Computed values

## Ba4Al3Si5 (space group P-6m2)
r2SCAN+rVV10 results
total spin moment: 0.00 μB per formula unit

## BaCdS2 (space group Pnma, orthorhombic)
r2SCAN+rVV10 results
total spin moment: 0.00 μB per formula unit

## FeVS2Cl2 (space group Cc)
r2SCAN+D4 results
total spin moment: 0.00 μB per formula unit

## SrCd4O5 (space group I4/m, tetragonal)
r²SCAN results
total spin moment: 0.00 μB per formula unit